Simulation summary

When iron disilicide (Cmce) (-3% biaxial strain in the (010) plane) is calculated with HSE06, the longest distance from Fe to its first shell of neighbours is 2.402 Å and the strain normal to the (010) plane is 1.631 %.